Simulation summary

r2SCAN + spin-orbit coupling gives valence-band holes in monoclinic RbSc5Te8 in C2/m, No. 12 (remark: The undoped crystal's own electrons and holes change the coefficient by 10 μV/K or more up to 10¹⁹ per cm³ at 600 K and up to 10¹⁹ at 900 K, and the second set's often at heavier doping and lower temperature too. Those values hang on the gap, and on giving electrons and holes the same relaxation time. r2SCAN usually makes a gap too narrow. HSE06 gives these bands a gap of 0.71 eV) a (S²σ/τ)_max at T = 300 K subject to abs(S) ≥ 100 μV/K of 3.6 ×10¹⁰ W/(m K² s).

r2SCAN + spin-orbit coupling predicts that conduction electrons in monoclinic PdSnSe3 in C2/m, No. 12 (remark: The undoped crystal's own electrons and holes change the coefficient by 10 μV/K or more up to 10¹⁸ per cm³ at 900 K, and the second set's often at heavier doping and lower temperature too. Those values hang on the gap, and on giving electrons and holes the same relaxation time. r2SCAN usually makes a gap too narrow) has a (S²σ/τ)_max at T = 300 K of 6.0 ×10¹⁰ W/(m K² s), a (S²σ/τ)_max at T = 600 K of 19 ×10¹⁰ W/(m K² s) and a (S²σ/τ)_max at T = 900 K of 34 ×10¹⁰ W/(m K² s).

r2SCAN + spin-orbit coupling predicts that electrons in MgCd3Te4 in I-42m has a (S²σ/τ)_max at T = 900 K subject to abs(S) ≥ 100 μV/K of 6.9 ×10¹⁰ W/(m K² s).

HSE06 + spin-orbit coupling gives conduction electrons in tetragonal BaCu2O4 in I4_1/a, No. 88 (remark: The electrons are so heavy that they may hop rather than move in bands, which the calculation assumes) a (S²σ/τ)_max at T = 300 K of 13 ×10¹⁰ W/(m K² s), a (S²σ/τ)_max at T = 600 K of 16 ×10¹⁰ W/(m K² s) and a (S²σ/τ)_max at T = 900 K of 19 ×10¹⁰ W/(m K² s).

HSE06 + spin-orbit coupling gives valence-band holes in tetragonal Tl2HgGeTe4 in I-42m, No. 121 a (S²σ/τ)_max at T = 600 K subject to abs(S) ≥ 100 μV/K of 8.4 ×10¹⁰ W/(m K² s) and a (S²σ/τ)_max at T = 900 K subject to abs(S) ≥ 100 μV/K of 17 ×10¹⁰ W/(m K² s).

HSE06 + spin-orbit coupling gives holes in Sr6ScAl(BO3)6 in R-3 (remark: The holes are so heavy that they may hop rather than move in bands, which the calculation assumes) a (S²σ/τ)_max at T = 300 K of 4.5 ×10¹⁰ W/(m K² s), a (S²σ/τ)_max at T = 600 K of 4.9 ×10¹⁰ W/(m K² s) and a (S²σ/τ)_max at T = 900 K of 4.7 ×10¹⁰ W/(m K² s).

r2SCAN + spin-orbit coupling gives conduction electrons in orthorhombic Mg6Ge2Si in Immm, No. 71 (remark: The undoped crystal's own electrons and holes change the coefficient by 10 μV/K or more up to 10¹⁹ per cm³ at 600 K and up to 10¹⁹ at 900 K, and the second set's often at heavier doping and lower temperature too. Those values hang on the gap, and on giving electrons and holes the same relaxation time. r2SCAN usually makes a gap too narrow. HSE06 gives these bands a gap of 0.47 eV) a (S²σ/τ)_max at T = 300 K of 7.5 ×10¹⁰ W/(m K² s), a (S²σ/τ)_max at T = 600 K of 31 ×10¹⁰ W/(m K² s) and a (S²σ/τ)_max at T = 900 K of 68 ×10¹⁰ W/(m K² s).

HSE predicts that conduction electrons in tetragonal Rb2NaHoF6 in I4/m, No. 87 has a (S²σ/τ)_max at T = 300 K of 3.0 ×10¹⁰ W/(m K² s), a (S²σ/τ)_max at T = 600 K of 8.3 ×10¹⁰ W/(m K² s) and a (S²σ/τ)_max at T = 900 K of 15 ×10¹⁰ W/(m K² s).

HSE06 + spin-orbit coupling predicts that conduction electrons in tetragonal Na3AuO2 in P4_2/mnm, No. 136 has a (S²σ/τ)_max at T = 300 K of 11 ×10¹⁰ W/(m K² s), a (S²σ/τ)_max at T = 600 K of 25 ×10¹⁰ W/(m K² s) and a (S²σ/τ)_max at T = 900 K of 33 ×10¹⁰ W/(m K² s).